Calculated properties

* monoclinic AgGaGe2Se6 [Cc]: r2SCAN+rVV10 elastic stiffness constant C44 13.5 GPa, elastic stiffness constant C55 7.1 GPa, elastic stiffness constant C66 20.5 GPa, elastic stiffness constant C15 0.3 GPa, elastic stiffness constant C25 -2.0 GPa, elastic stiffness constant C35 2.6 GPa
* tetragonal Ge3Ir4La2Zn [P-4m2]: r2SCAN meta-GGA elastic stiffness constant C11 201 GPa, elastic stiffness constant C12 145 GPa, elastic stiffness constant C13 127 GPa, elastic stiffness constant C33 218 GPa, elastic stiffness constant C44 55.4 GPa, elastic stiffness constant C66 45.9 GPa